Calculated properties

Ni4Hf3P4 (space group No. 71) by DFT-HSE06 → theoretical bandgap 0.00 eV
C14H20CuF12N2O2 (space group No. 13) by HSE06+D3(BJ) → maximum local spin moment 0.698 Bohr magnetons
Al2PtPd2 (space group No. 36) by DFT-r2SCAN (remark: elastically unstable) → C44 -30.6 GPa, C55 62.6 GPa, C66 45.6 GPa
CsC2O2 (space group C2/m), -2.4% uniaxial strain along [010] by DFT-PBEsol → lowest zone-center optical phonon frequency (negative if imaginary) 54.17 cm^-1, ⟨ε∞⟩ 2.781, long-wavelength index of refraction (isotropic average) 1.668
Au2CaO4 (space group No. 88), F_O defect, in equilibrium with the phases into which the crystal would decompose by r²SCAN with HSE06 band edges (remark: further charges may be stable) → ΔHf (EF = E_VBM + Eg/2) 1.98 eV
AlMo2V2 (space group No. 12) by DFT-r2SCAN → product of resistivity and electron mean free path along the least favourable axis 20.3 ×10⁻¹⁶ Ω m²
TiAgIn, (11-20) film, about 9 Å thick, with Hg for the outermost Ag by DFT-r2SCAN → workfunction 4.38 eV
Sc2Cr2C3 (space group C2/m) by r²SCAN + spin-orbit coupling → orbital magnetic moment of chromium with spins along the b axis -0.006 Bohr magnetons
ZrSc2Ba3O9 (space group No. 164) by DFT-r2SCAN → C11 225 GPa, C12 86.5 GPa, C13 98.0 GPa, C33 212 GPa, C44 78.7 GPa, C14 -15.2 GPa
Ta2Mn2CSi2 (space group No. 139) by HSEsol (remark: doubtful) → lowest zone-center optical phonon frequency (negative if imaginary) 106.3 cm^-1
AlRbPH (space group No. 186) by DFT-r2SCAN → incompressibility 42 GPa
Mg3Y3IrZn2 (space group P-62m), (10-10) surface, 12.3 Å film by optB88-vdW → density of states within about 0.2 eV of the Fermi energy 1.075 states/eV per atom
NaKSiF6 (space group No. 149) by DD-PBE0 → theoretical Eg^dir 14.15 eV
LaIn (space group P4/mmm) by DFT-r2SCAN → volume 30.6 Å^3/atom
Zn3Mg2Te5 (space group No. 44) by RS-DDH → theoretical bandgap 2.61 eV
BiAg2F5 (space group No. 62) by DFT-r2SCAN → energy offset between the first and second valence bands 0.00 eV